Simulation summary

Within DFT-r2SCAN, Mg4P6N12S (I-43m) is found to have a theoretical smallest direct band-gap energy E_g,dir of 5.63 eV.
Within DFT-HSE06, C6H6N4O3Pb (P-1) is found to have a theoretical smallest direct band-gap energy E_g,dir of 3.65 eV, a theoretical fundamental gap including spin–orbit effects of 3.57 eV and a theoretical smallest same-k valence-to-conduction gap with SOC of 3.63 eV.